First-principles data

DFT-r2SCAN gives the (001) facet of Ca2MgPt2 [Immm] (terminated by Ca over MgPt2) a work function Φ of 2.4 eV. r²SCAN+rVV10 with HSE06 band edges predicts that Bi-site Pb in BiScTe3 [R3m] has a charge-state transition level (0/−) referenced to the VBM of 0.01 eV and a charge-state transition level (0/−) under the CBM of 1.28 eV. DFT-HSE06 predicts that an Ag interstitial defect in amorphous TeO2 (averaged over sites) (remark: this method missed its lab check; a learned potential made the glass; only 2 of 6 sites gave a value) has a vertical (Franck–Condon) +1 → 0 transition level above the VBM of 3.82 eV and a vertical defect level below E_c, charge state +1 to 0 of 0.10 eV. DFT-r2SCAN predicts that AgBi6O4(AsO4)4 [P-1] has a dE_g/dP of -10.7 meV/GPa, a theoretical bandgap volume deformation potential α_V of 0.63 eV and a bulk modulus −V(∂P/∂V) of 58.9 GPa. DFT-r2SCAN gives Hf2TiNi2Pt2As4 [Pm] a mean Bader charge on hafnium atoms of 1.79 e, a mean Bader charge on titanium atoms of 1.43 e, a mean Bader charge on nickel atoms of -0.21 e, a mean Bader charge on platinum atoms of -0.93 e and a mean Bader charge on arsenic atoms of -0.68 e. mBEEF gives TiNbIn [I4mm] a volume per atom of 19 Å3/atom. DFT-r2SCAN gives a Re3Sr electrode on Al2O3 (remark: a learned potential made the glass) a vacuum work function of the separated metal slab of 2.59 eV and a work of separation W_sep without relaxation of 1.79 J m⁻². r²SCAN+U gives TbNi(SO4)(OH)3 [Pnma] a mean-field ordering temperature excluding 4f moments of 28 K and a Curie–Weiss temperature excluding 4f moments of -27 K.